Task: estimate the r²SCAN+rVV10 result for perovskite BaZrS₃ in Pnma.
Answer: unit cell volume 497.4 Å³, number of formula units Z 4 and volume per atom 24.87 Å³

Q: What does LDA give for Ga₆P₂AsSb₃ in P3m1?
A: The cell volume (12 atoms) is 289.4 Å³.

Task: estimate the r²SCAN+rVV10 result for TlAgUS₃ in Cmcm.
Answer: cell volume (Z = 4) 584.6 Å³ and volume per atom 24.36 Å³

Task: estimate the r2SCAN result for Li₂NaAuO in P4/mmm.
Answer: unit-cell volume 72.04 Å³ and number of formula units Z 1